Calculated properties

tetragonal Cs2KAg2F7 (I4/mmm) by DFT (r2SCAN) → K quadrupolar coupling constant CQ (absolute value) 0.126 MHz, position of the highest-frequency peak in the potassium NQR spectrum 0.063 MHz, zz component of the Ag electric-field-gradient tensor in its principal axis system 1.86 ×10²¹ V/m², Ag quadrupolar asymmetry parameter ηQ 0.00
Y5PdIn2 (Pbam) by DFT (r2SCAN) → In quadrupolar coupling constant CQ (absolute value) 201 MHz, position of the highest-frequency peak in the indium NQR spectrum 33.5 MHz
rhombohedral NiAl2GeO6 (R3) by r2SCAN+U → Ge quadrupolar coupling constant CQ (absolute value) 6.07 MHz, position of the highest-frequency peak in the germanium NQR spectrum 1.01 MHz
ZnIn2Te4 (I-42m) by r2SCAN+rVV10 → In quadrupolar coupling constant CQ (absolute value) 27.0 MHz, position of the highest-frequency peak in the indium NQR spectrum 4.50 MHz, zz component of the Te electric-field-gradient tensor in its principal axis system -27.5 ×10²¹ V/m², Te quadrupolar asymmetry parameter ηQ 0.38
orthorhombic CuAuZn2 (Pmmn) by DFT (r2SCAN) → Zn quadrupolar coupling constant CQ (absolute value) 1.12 MHz, position of the highest-frequency peak in the zinc NQR spectrum 0.328 MHz
Y3GeO2 (Immm) by DFT (r2SCAN) → O quadrupolar coupling constant CQ (absolute value) 1.04 MHz, position of the highest-frequency peak in the oxygen NQR spectrum 0.296 MHz
orthorhombic YAgAl2 (Cmcm) by DFT (r2SCAN) → Al quadrupolar coupling constant CQ (absolute value) 3.33 MHz, position of the highest-frequency peak in the aluminum NQR spectrum 0.952 MHz
orthorhombic TiPdIn2 (Cmcm) by DFT (r2SCAN) → Pd quadrupolar coupling constant CQ (absolute value) 31.0 MHz, position of the highest-frequency peak in the palladium NQR spectrum 8.85 MHz, zz component of the In electric-field-gradient tensor in its principal axis system 6.90 ×10²¹ V/m², In quadrupolar asymmetry parameter ηQ 0.88, In quadrupolar coupling constant CQ (absolute value) 129 MHz, position of the highest-frequency peak in the indium NQR spectrum 20.1 MHz
hexagonal CaAlGe (P-6m2) by DFT (r2SCAN) → Al quadrupolar coupling constant CQ (absolute value) 1.71 MHz, position of the highest-frequency peak in the aluminum NQR spectrum 0.512 MHz, zz component of the Ge electric-field-gradient tensor in its principal axis system -0.33 ×10²¹ V/m², Ge quadrupolar asymmetry parameter ηQ 0.00, Ge quadrupolar coupling constant CQ (absolute value) 1.54 MHz, position of the highest-frequency peak in the germanium NQR spectrum 0.257 MHz
natrolite (Na2Al2Si3O10·2H2O) by DFT (r2SCAN) → Al quadrupolar coupling constant CQ (absolute value) 1.45 MHz, position of the highest-frequency peak in the aluminum NQR spectrum 0.424 MHz
cubic PtGeS (P213) by DFT (r2SCAN) → S quadrupolar coupling constant CQ (absolute value) 0.452 MHz, position of the highest-frequency peak in the sulfur NQR spectrum 0.226 MHz
hexagonal La6In2Sb (P-62m) by DFT (r2SCAN) → Sb quadrupolar coupling constant CQ (absolute value) 62.9 MHz, position of the highest-frequency peak in the antimony NQR spectrum 18.9 MHz
Zr6MoSb2 (P-62m) by DFT (r2SCAN) → Sb quadrupolar coupling constant CQ (absolute value) 11.8 MHz, position of the highest-frequency peak in the antimony NQR spectrum 3.53 MHz
Sr2ZnAl (P21/m) by DFT (r2SCAN) → Al quadrupolar coupling constant CQ (absolute value) 7.07 MHz, position of the highest-frequency peak in the aluminum NQR spectrum 1.95 MHz
monoclinic CsPt(HF2)F4 (C2) by DFT (r2SCAN) → H quadrupolar coupling constant CQ (absolute value) 0.055 MHz, position of the highest-frequency peak in the hydrogen NQR spectrum 0.043 MHz
monoclinic SbBO3 (C2/c) by r2SCAN+rVV10 → B quadrupolar coupling constant CQ (absolute value) 2.66 MHz, position of the highest-frequency peak in the boron NQR spectrum 1.34 MHz
HfTi2C2 (R-3m) by DFT (r2SCAN) → Ti quadrupolar coupling constant CQ (absolute value) 8.65 MHz, position of the highest-frequency peak in the titanium NQR spectrum 1.85 MHz, zz component of the C electric-field-gradient tensor in its principal axis system 0.38 ×10²¹ V/m², C quadrupolar asymmetry parameter ηQ 0.00
orthorhombic BaBiSb (Cmcm) by r2SCAN+rVV10 → Bi quadrupolar coupling constant CQ (absolute value) 993 MHz, position of the highest-frequency peak in the bismuth NQR spectrum 165 MHz, zz component of the Sb electric-field-gradient tensor in its principal axis system -47.1 ×10²¹ V/m², Sb quadrupolar asymmetry parameter ηQ 0.21, Sb quadrupolar coupling constant CQ (absolute value) 619 MHz, position of the highest-frequency peak in the antimony NQR spectrum 184 MHz
rhombohedral KHf2(PO4)3 (R-3c) by DFT (r2SCAN) → Hf quadrupolar coupling constant CQ (absolute value) 351 MHz, position of the highest-frequency peak in the hafnium NQR spectrum 75.3 MHz, zz component of the P electric-field-gradient tensor in its principal axis system 0.45 ×10²¹ V/m², P quadrupolar asymmetry parameter ηQ 0.75
orthorhombic CaAg5Zn2 (Immm) by DFT (r2SCAN) → Zn quadrupolar coupling constant CQ (absolute value) 8.30 MHz, position of the highest-frequency peak in the zinc NQR spectrum 2.28 MHz
tetragonal Mg2Ir5InB2 (P4/mbm) by DFT (r2SCAN) → In quadrupolar coupling constant CQ (absolute value) 118 MHz, position of the highest-frequency peak in the indium NQR spectrum 19.6 MHz, zz component of the B electric-field-gradient tensor in its principal axis system 0.39 ×10²¹ V/m², B quadrupolar coupling constant CQ (absolute value) 0.385 MHz, position of the highest-frequency peak in the boron NQR spectrum 0.194 MHz
LaNi5B2 (Immm) by DFT (r2SCAN) → B quadrupolar coupling constant CQ (absolute value) 0.315 MHz, position of the highest-frequency peak in the boron NQR spectrum 0.159 MHz
orthorhombic MoCrNiIr (Pmmm) by DFT (r2SCAN) → Cr quadrupolar coupling constant CQ (absolute value) 8.71 MHz, position of the highest-frequency peak in the chromium NQR spectrum 4.42 MHz, zz component of the Ni electric-field-gradient tensor in its principal axis system 1.21 ×10²¹ V/m², Ni quadrupolar asymmetry parameter ηQ 0.30, Ni quadrupolar coupling constant CQ (absolute value) 4.73 MHz, position of the highest-frequency peak in the nickel NQR spectrum 2.40 MHz
tetragonal Mn2Co4GaAl (P4/mmm) by DFT (r2SCAN) → Ga quadrupolar coupling constant CQ (absolute value) 0.736 MHz, position of the highest-frequency peak in the gallium NQR spectrum 0.368 MHz, zz component of the Al electric-field-gradient tensor in its principal axis system -0.05 ×10²¹ V/m², Al quadrupolar asymmetry parameter ηQ 0.00, Al quadrupolar coupling constant CQ (absolute value) 0.173 MHz, position of the highest-frequency peak in the aluminum NQR spectrum 0.052 MHz